DFT results

Sn2SSeTe2 (P3m1) was studied in r2SCAN+D3(BJ), where its unit cell volume equals 168.1 Å³ and its number of formula units Z equals 1. Within MACE-MPA-0 (machine-learned potential), LiS (P-1) is found to have a cell volume of 72.92 Å³, a number of atoms in the cell of 4 and a volume per atom of 18.23 Å³. SnSi3GeC3 (Cm) was studied in DFT (PBEsol), where its unit cell volume equals 226.4 Å³ and its number of formula units Z equals 2. Within SCAN, Ta (Im-3m) is found to have a unit cell volume of 35.12 Å³ and a number of atoms in the cell of 2. Within r2SCAN meta-GGA, PbSnTe2 (C2/m) is found to have a unit cell volume of 268.9 Å³, a number of atoms in the cell of 8 and a volume per atom of 33.61 Å³. ordered CdS0.5Se0.5 (Pmn21) was studied in DFT (PBEsol), where its volume of the unit cell equals 211.7 Å³ and its number of atoms in the cell equals 8. SiC (Cc) was studied in GFN1-xTB (tight binding), where its volume of the conventional unit cell equals 276.9 Å³, its number of atoms in the cell equals 24 and its volume per atom equals 11.54 Å³. Within DFT (PBEsol), Ir4In5Ga3 (P-43m) is found to have a conventional cell volume of 234.8 Å³ and a number of formula units Z of 1.